We ran r2SCAN+rVV10 on C9H18N4O6 [P1, No. 1] and found that its calculated Eg^dir is 5.12 eV.